DFT results

When orthorhombic Rh3CuAl4 (space group Pmmm) is calculated with r2SCAN, the electronic DOS at the Fermi energy is 0.38 per eV per atom.